Task: estimate the DFT (r2SCAN) result for AuPtMg2Sr (space group I4mm, #107).
Answer: ε2^inter(3 eV) 7.3 and ε2^inter(5 eV) 3.0

Q: What does DFT (r2SCAN) give for ZnPtCaSi2 (space group I-4m2, #119)?
A: The ε2^inter(0.5 eV) is 23, the ε2^inter(0.75 eV) is 25, the ε2^inter(1 eV) is 26, the ε2^inter(1.25 eV) is 21, the ε2^inter(1.5 eV) is 11 and the ε2^inter(2 eV) is 9.9.

Task: estimate the DFT (r2SCAN) result for Pa2O2Se (space group P-3m1, #164).
Answer: ε2^inter(3 eV) 2.9 and ε2^inter(5 eV) 6.3

Task: estimate the DFT (r2SCAN) result for Ir6RhW5 (space group Immm, #71).
Answer: ε2^inter(3 eV) 27 and ε2^inter(5 eV) 13

Task: estimate the DFT (r2SCAN) result for Zn12Dy (space group I4/mmm, #139).
Answer: ε2^inter(3 eV) 19 and ε2^inter(5 eV) 4.7

Q: What does r2SCAN+rVV10 give for LaSn2Sb2 (space group Cmcm)?
A: The ε2^inter(3 eV) is 15 and the ε2^inter(5 eV) is 6.1.

Q: What does DFT (r2SCAN) give for Au3YLa (space group Cmcm, #63)?
A: The ε2^inter(0.5 eV) is 70, the ε2^inter(0.75 eV) is 51, the ε2^inter(1 eV) is 43, the ε2^inter(1.25 eV) is 30, the ε2^inter(1.5 eV) is 23 and the ε2^inter(2 eV) is 9.7.

Q: What does DFT (r2SCAN) give for Sn3IrRh2La3 (space group P-62m, #189)?
A: The ε2^inter(3 eV) is 15 and the ε2^inter(5 eV) is 12.